Compound & Symmetry & Method & Result \\
\hline
cementite-type Pd$_3$Si & - & rVV10 & unit-cell volume (Z = 4) 243.0 Å³ \\
RbAgHgTe$_2$ & I$\bar{4}$m2, tetragonal & PET-OMAD-S (machine-learned potential) & unit-cell volume 309.9 Å³; number of formula units Z 2; volume per atom 30.99 Å³ \\
Nb$_2$Rh$_2$In & P4/mbm, tetragonal & r2SCAN & unit-cell volume (Z = 2) 171.3 Å³ \\
Au5In & P4/mmm & r2SCAN & unit-cell volume 110.6 Å³; number of formula units Z 1 \\
defect chalcopyrite mercury gallium telluride & - & PBEsol & unit-cell volume 438.6 Å³; number of atoms in the cell 14 \\
Ta$_3$Nb$_2$C$_5$ & R$\bar{3}$m, rhombohedral & PET-OMat-S (machine-learned potential) & unit-cell volume (hexagonal axes, 30 atoms) 339.2 Å³; volume per atom 11.31 Å³ \\
defect chalcopyrite zinc aluminum telluride & - & r2SCAN & unit-cell volume 432.6 Å³; number of formula units Z 2 \\
ZrS$_2$Br$_2$ & C2/m, monoclinic & PET-OMat-S+D3(BJ) (machine-learned potential) & unit-cell volume (Z = 4) 512.7 Å³ \\
Th2Ni2Te & C2/m & r2SCAN & unit-cell volume (Z = 2) 244.6 Å³ \\
CoNiIn$_2$ & P4/mmm, tetragonal & r2SCAN+rVV10 & unit-cell volume (4 atoms) 59.92 Å³ \\
Mg$_3$Co$_4$Al$_8$ & Fm$\bar{3}$m, cubic & r2SCAN & unit-cell volume (Z = 8) 1696 Å³ \\
trinickel disulfide & R32, rhombohedral & PET-OMat-S (machine-learned potential) & unit-cell volume (hexagonal axes, 15 atoms) 200.3 Å³ \\